| formula | symmetry | theory | remark | result |
|---|---|---|---|---|
| NiCo<sub>2</sub>PtAl<sub>2</sub> | P-4m2, no. 115 | EAM (force field) | doubtful: it relaxed to a cell whose proportions differ from the given one's by over 8% | unit cell volume 186.2 Å³; number of atoms in the cell 12 |
| WO<sub>2</sub> | Fm-3m, no. 225 | PBEsol | - | unit cell volume (12 atoms) 116.5 Å³ |
| GdBi<sub>3</sub>O<sub>6</sub> | P-1, no. 2 | r2SCAN+rVV10 | - | unit cell volume 341.8 Å³; number of formula units Z 2 |
| HfZrRu2Sn2 | P-4m2 | r2SCAN+SOC | - | unit cell volume 126.7 Å³; number of formula units Z 1 |
| Sc2VAlO6 | R3 | PBEsol | - | unit cell volume (hexagonal axes) 306.0 Å³; number of formula units Z 3 |
| HfNbFe3Rh | P63mc | r²SCAN | - | unit cell volume (Z = 2) 174.8 Å³ |
| C16 Zr<sub>2</sub>Ni | - | r²SCAN | - | unit cell volume (12 atoms) 219.7 Å³; volume per atom 18.31 Å³ |
| YMg2Au4In | R-3m | r²SCAN | - | unit cell volume (hexagonal axes) 481.2 Å³; number of atoms in the cell 24; volume per atom 20.05 Å³ |